Computed values

## BaMnSi3O9 in P-6c2
r2SCAN+U results
energy above the convex hull: 0.0 meV/atom
D_calc: 3.86 g/cc

## MgV2O2F6 in P1
r2SCAN+U results
energy above the convex hull: 73 meV/atom
D_calc: 3.04 g/cc